## H₃LiPd in P6/mmm
r2SCAN results
magnetic moment: 0.00 Bohr magnetons per atom

## Na5InO4 in P-42m
r2SCAN results
density: 3.33 g/cm^3
E_coh per atom: 3.28 eV per atom

## Br₆GeZn in R3, free-standing 2D crystal, 3 layers
PET-MAD-S 1.6+D3(BJ) (machine-learned potential) results
cleavage energy E_cl: 0.22 J/m2

## Rh₂TiZr₃ in Fmm2
r2SCAN results
density: 7.62 g/cm^3
E_coh per atom: 5.98 eV per atom
total DOS at the Fermi energy: 0.93 per eV per atom